First-principles data

formula & symmetry & system & method & remark & result \\
\hline
orthorhombic CaNi$_5$Si$_2$ & Immm & - & r²SCAN & - & PDOS(E$_F$) of calcium 3d orbitals per eV per atom of Ca 0.38; PDOS(E$_F$) of nickel 3d orbitals per eV per atom of Ni 0.47; PDOS(E$_F$) of silicon 3p orbitals per eV per atom of Si 0.41 \\
Sc3Zr6Ga2Ge6Te & Pmmn & - & r2SCAN+rVV10 & - & G-modulus 64 GPa; Young's modulus (Y) 158 GPa \\
hexagonal diamond Si & P63/mmc & at 300 K & r²SCAN & - & upper cut-off frequency enclosing 50% of the integrated spectral thermal conductivity κ(ω) for 100 nm grains 166 cm^-1; upper cut-off frequency enclosing 90% of the integrated spectral thermal conductivity κ(ω) for 100 nm grains 338 cm^-1 \\
Sr2Pd4BiSb3 & P-4m2 & - & r²SCAN & - & number of 4d electrons per palladium atom in filled states 9.4; normalized first moment of the occupied Pd 4d projected density of states about E$_F$ -3.20 eV; number of 6s electrons per bismuth atom in filled states 1.8; normalized first moment of the occupied Bi 6s projected density of states about E$_F$ -11.12 eV; number of 6p electrons per bismuth atom in filled states 3.4; normalized first moment of the occupied Bi 6p projected density of states about E$_F$ -3.37 eV \\
trigonal MgGeTeO$_6$ & P312 & - & HSE & doubtful: it includes the strain energy of another functional's geometry & formation energy -1.65 eV per atom \\
tetragonal CaCoN & P4$_2$/mmc & absolute temperature 300 K & r²SCAN & - & lattice thermal conductivity along the a axis 29 W m-1 K-1; lattice thermal conductivity along the b axis 29 W m-1 K-1; lattice thermal conductivity κ$_l$ in the c direction 7.5 W m-1 K-1 \\
orthorhombic SrLaGa$_4$ & Immm & - & r²SCAN & - & number of 4p electrons per gallium atom in filled states 2.4; normalized first moment of the occupied Ga 4p projected density of states about E$_F$ -2.18 eV \\
Ni$_3$Si contact to Si(111), with Al segregation & - & - & r²SCAN & - & interface energy per unit area 0.29 J/m^2 \\